When palladium monoselenide (P42/m) is calculated with r²SCAN, the conventional cell volume (16 atoms) is 320.8 Å³ and the volume per atom is 20.05 Å³.